First-principles data

| formula | space group | functional | result |
|---|---|---|---|
| SrAg2GaGe | Imm2 | GGA-PBEsol | cell volume V (10 atoms) 211.7 Å³ |
| InTaS2 | P63/mmc | r2SCAN+rVV10 | cell volume V 160.6 Å³; number of formula units Z 2 |
| Ti2TaMo5 | P42/mmc | EAM (force field) | cell volume V (Z = 2) 259.8 Å³ |
| SnTiSe4 | P-42c | r²SCAN | cell volume V 360.8 Å³; number of formula units Z 2 |